Simulation summary

CoC$_2$N$_2$S$_2$ (C2/m) / r²SCAN+rVV10 / lowest optical phonon at the zone centre (negative if imaginary) 140.1 cm⁻¹
Al5PAs3Sb (Imm2) / r2SCAN / lowest optical phonon at the zone centre (negative if imaginary) 65.34 cm⁻¹ / mean lattice thermal conductivity at 300 K 38.70 W/(m K) / mean lattice thermal conductivity at 300 K with a single isotope of each element 39.10 W/(m K)
Ti$_3$Cu$_4$Sn$_2$ (P$\bar{6}$2m) / MACE-MPA-0 (machine-learned potential) / lowest optical phonon at the zone centre (negative if imaginary) 52.13 cm⁻¹
BiCuSeO (P4/nmm) / PBEsol / lowest optical phonon at the zone centre (negative if imaginary) 52.83 cm⁻¹ / mean lattice thermal conductivity at 300 K 1.853 W/(m K) / lattice thermal conductivity across the c axis at 300 K 2.284 W/(m K) / lattice thermal conductivity along the c axis at 300 K 0.990 W/(m K) / mean lattice thermal conductivity at 300 K with a single isotope of each element 1.855 W/(m K) [observed: thermal conductivity = 0.9 W/(m K) (298 K, undoped, total), thermal conductivity = 0.52 W/(m K) (298 K, lattice part, undoped, electronic part subtracted via Wiedemann-Franz), thermal conductivity = 0.9 W/(m K) (298 K, lattice part)]
Ca3CoC4 (C2/m) / PBEsol / lowest optical phonon at the zone centre (negative if imaginary) 79.62 cm⁻¹
Sr$_2$ZrTiN$_4$ (P4mm) / PBEsol / lowest optical phonon at the zone centre (negative if imaginary) 100.8 cm⁻¹
GaAlNP (P3m1), +4.5% uniaxial strain along [0001] / r2SCAN / lowest optical phonon at the zone centre (negative if imaginary) 130.9 cm⁻¹
ordered GaP$_{0.8}$Sb$_{0.2}$ (I$\bar{4}$m2), at the lattice parameters of Ga$_5$As$_4$Sb / HSE06 / lowest optical phonon at the zone centre (negative if imaginary) 61.15 cm⁻¹
TiIrBi (F$\bar{4}$3m), under 2 GPa / vdW-DF-cx / lowest optical phonon at the zone centre (negative if imaginary) 168.5 cm⁻¹
LuNi$_4$Sn (Cmmm) / r2SCAN / lowest optical phonon at the zone centre (negative if imaginary) 71.92 cm⁻¹
GeSe2O6 (P21/c), +0.5% biaxial strain in the (100) plane / r2SCAN / lowest optical phonon at the zone centre (negative if imaginary) 77.65 cm⁻¹ / mean electronic relative permittivity 3.313 / long-wavelength refractive index (mean over directions) 1.820
TiAgNiAl (F$\bar{4}$3m) / PBEsol / lowest optical phonon at the zone centre (negative if imaginary) 107.0 cm⁻¹ / electron-phonon coupling constant λ 0.438 / electrons' mean free path at 300 K 3.419 nm
NiSi2 (Pnnm), on the lattice of PtSi2 / HSE06 / lowest optical phonon at the zone centre (negative if imaginary) 86.37 cm⁻¹
WZnAl2 (I-4m2), at 15 GPa / LDA+SOC / lowest optical phonon at the zone centre (negative if imaginary) 156.0 cm⁻¹
Ca$_5$NbO$_6$ (C2/m), +1.2% [100] uniaxial strain / PET-OMat-S (machine-learned potential) / lowest optical phonon at the zone centre (negative if imaginary) 147.9 cm⁻¹
Hf4RhGa (P4/mmm) / PBEsol / lowest optical phonon at the zone centre (negative if imaginary) 64.60 cm⁻¹ / resistivity from phonons at 300 K (in the basal plane) 21.07 μΩ cm / resistivity from phonons at 300 K (along c) 53.54 μΩ cm / electron-phonon coupling constant λ 0.373 / electrons' mean free path at 300 K 5.692 nm